Computed values

Formula, Symmetry, Functional, Remark, Result, lab value
Ca7Sn16ReO32, Cm, r2SCAN, the magnetic order is undecided, largest atomic moment 0.59 μB; magnetisation 0.01 T; lead of parallel spins over the best other order 0.0 meV per magnetic atom, -
Co2TiGe, Fm-3m, r2SCAN, -, largest atomic moment 1.20 μB; magnetisation 0.48 T; size of the spin polarisation at Fermi level 100 %; lead of parallel spins over the best other order 140 meV per magnetic atom, "saturation moment per atom 0.5 μB (low temperature compared to Tc, SQUID magnetometry)"
SnVO2, R-3m, r2SCAN, the magnetic order is undecided, largest atomic moment 1.50 μB; magnetisation 0.00 T; size of the spin polarisation at Fermi level 0.00 %; lead of parallel spins over the best other order -2 meV per magnetic atom, -
alpha-V4As3, Cmcm, r2SCAN, -, largest atomic moment 1.49 μB; magnetisation 0.00 T; size of the spin polarisation at Fermi level 0.00 %, -
Na3CuFe2O6, C2/m, r²SCAN+U, -, largest atomic moment 4.00 μB; magnetisation 0.00 T; lead of parallel spins over the best other order -7 meV per magnetic atom, -
RuNbO5, P-1, HSE06+D3, -, largest atomic moment 1.35 μB; magnetisation 0.00 T; lead of parallel spins over the best other order -66 meV per magnetic atom, -
Cu5GaRuV6O23, P21, r²SCAN+U+rVV10, -, largest atomic moment 0.98 μB; magnetisation 0.00 T; lead of parallel spins over the best other order -3 meV per magnetic atom, -
DyFeC, P42/mmc, r2SCAN, 4f moments left out, largest atomic moment 2.01 μB; magnetisation 0.00 T; size of the spin polarisation at Fermi level 0.00 %; lead of parallel spins over the best other order -198 meV per magnetic atom, -
Sc3Co4Al8, Fm-3m, r2SCAN, -, largest atomic moment 0.97 μB; magnetisation 0.08 T; size of the spin polarisation at Fermi level 20 %, -
B1 cobalt monocarbide, -, r²SCAN+rVV10, -, largest atomic moment 0.35 μB; magnetisation 0.33 T; size of the spin polarisation at Fermi level 31 %; lead of parallel spins over the best other order 6.4 meV per magnetic atom, -
CeNiTeO6, P42nm, r²SCAN+U, -, largest atomic moment 1.73 μB; magnetisation 0.00 T; lead of parallel spins over the best other order -3 meV per magnetic atom, -
Mg3Co4Ge3, Cmcm, r2SCAN, the magnetic order is undecided, largest atomic moment 1.78 μB; magnetisation 0.00 T; size of the spin polarisation at Fermi level 0.00 %; lead of parallel spins over the best other order 0.0 meV per magnetic atom, -